Calculated properties

crystal & space group & case & experiment & theory & result \\
\hline
HgMn6S7 & I-4m2, no. 119 & - & - & MACE-MPA-0 (machine-learned potential) & energy of formation -0.48 eV/atom \\
Hf2FeN & R-3m, no. 166 & - & - & MACE-MPA-0 (machine-learned potential) & volume 14.1 Å³/atom \\
Pd3CuBe2 & P4/mmm, no. 123 & - & - & r²SCAN & states at the Fermi level 0.23 per eV per atom \\
TiCr2Po4 & C2/m, no. 12 & - & - & r²SCAN & volume 27.9 Å³/atom \\
NaLiSe & Pnma, no. 62 & - & - & r²SCAN & mean Bader basin volume (Na) 9.7 Å³; mean Bader basin volume (Li) 3.8 Å³; mean Bader basin volume (Se) 45.0 Å³ \\
C24H34N4NiS4 & P-1 & - & - & r2SCAN+rVV10 & volume 9.7 Å³/atom \\
Ni2Si & P-62m, no. 189 & - & Ni2Si (orthorhombic, Pnma): density 7.4 g/cm³ (298 K) & r²SCAN & density 7.51 g/cm³; energy above competing phases -42 meV/atom; cohesive energy 5.18 eV/atom; states at Fermi level 0.30 per eV per atom \\
HfO2 & Pca2_1, no. 29 & valence-band holes & - & r2SCAN + SOC & Seebeck coefficient at 300 K (doping 1e+18 per cm³) 632 μV/K; Seebeck coefficient at 300 K (doping 1e+19 per cm³) 436 μV/K; Seebeck coefficient at 300 K (doping 1e+20 per cm³) 250 μV/K; Seebeck coefficient at 300 K (doping 1e+21 per cm³) 118 μV/K \\